{"compound": "Cr5BeB4", "space_group": "P4/m", "method": "r²SCAN", "γ at τ_max [%]": 25, "(001)[100] ideal shear strength [GPa]": 47.0}